Crystal; Symmetry; Method; Result
orthorhombic Ti2ZrNbAs2; No. 63; HSE06; unit cell volume (Z = 4) 401.9 Å³
trigonal ZrSn2S3Te3; No. 156; r2SCAN+rVV10; unit cell volume (Z = 1) 247.0 Å³